First-principles data

compound & space group & case & method & remark & result \\
\hline
Y3Si5/InAlAs2(110) & - & - & DFT-r2SCAN & - & interfacial energy γ -0.09 J/m² \\
Al8Cu4Dy & I4/mmm & - & DFT-r2SCAN & - & unscreened intraband plasma energy 4.49 eV; minimum unscreened ħω_p over polarizations 4.42 eV; position of the lowest plasmon resonance 16.34 eV; localized surface plasmon resonance quality factor −ε1/ε2 at 633 nm 0.09; solar absorptance αs (opaque) 33 %; fraction of daylight transmitted by a 10-nm-thick film 13 % \\
Be2MgN2 & P-3m1 & - & DFT-r2SCAN & - & average on-site harmonic force constant for magnesium 190 N/m; average on-site harmonic force constant for beryllium 240 N/m; average on-site harmonic force constant for nitrogen 301 N/m \\
C28H26N4S4 & P-1 & at 3 GPa & HSE06+D3(BJ) & doubtful: the cell isn't fully relaxed & calculated energy gap 1.10 eV \\